With r²SCAN+rVV10, we obtain for melt-quenched amorphous C0.53H0.47 (1.947 g/cc) (remark: a learned potential made the glass) a modulus of elasticity of 156.878 GPa, an average CN of 3.539, a mean bond length of 1.485 Å, a formation energy of 0.129 eV per atom and a pressure of 13.769 GPa. Calculations on amorphous Si51C21N15H13 at 2.253 g/cm³ with r²SCAN+rVV10 (remark: a learned potential made the glass) yield a modulus of elasticity of 140.037 GPa, a mean bond length of 1.950 Å, a formation energy of -0.106 eV per atom and a pressure of -3.580 GPa. Calculations on melt-quenched amorphous C63Si17H13O7 (2.606 g/cc) with r²SCAN+rVV10 (remark: a learned potential made the glass) yield a modulus of elasticity of 236.106 GPa, an average CN of 3.408, a mean bond length of 1.641 Å, a formation energy of 0.096 eV per atom and a pressure of 7.089 GPa.